crystal & space group & functional & distance to the next valence band [eV] \\
\hline
BaO$_6$P$_2$Rb$_2$ & C2/m, #12 & r²SCAN & 0.55 \\
B$_3$LaMgO$_7$ & Cmme, #67 & r²SCAN & 0.00 \\
Tm$_{6}$SeO$_{12}$ & R$\bar{3}$ & r²SCAN & 0.00 \\
Tl2MoO2F4 & Ama2 & r²SCAN & 0.00 \\
ClS$_2$SbSn & P2$_1$/m, #11 & r2SCAN+rVV10 & 0.17 \\
Ho$_3$Na$_4$Se$_8$Tm & R$\bar{3}$m, #166 & r2SCAN+rVV10 & 0.00 \\
C$_7$H$_9$NO$_3$ & P2$_1$2$_1$2$_1$, #19 & r2SCAN+rVV10 & 0.00 \\
Rb2Ga2Sb2O7 & P-3m1 & r²SCAN & 0.03 \\
Ag$_2$SSe$_2$Zr & C2/m, #12 & r²SCAN & 0.10 \\
lead bromoiodide & P3m1, #156 & r2SCAN+rVV10 & 0.52 \\
Br$_6$Ga$_2$Sn & R3, #146 & r2SCAN+rVV10 & 1.04 \\
AgF$_6$Fr$_2$Lu & Fm$\bar{3}$m, #225 & r²SCAN & 0.00 \\
AlP$_2$RbSe$_7$ & C2, #5 & r2SCAN+rVV10 & 0.03 \\
Cl$_4$Cs$_6$O & R$\bar{3}$c, #167 & r2SCAN+rVV10 & 0.00 \\